Q: What does r2SCAN give for Sn₅Ge₃Pb₄ (P3m1, #156)?
A: The unit-cell volume is 406.5 Å³, the number of formula units Z is 1 and the volume per atom is 33.88 Å³.